Computed values

With DFT (LDA), we obtain for FeMn2Nb3 (P4/mmm, tetragonal) a net magnetic moment of 0.64 μB/formula unit.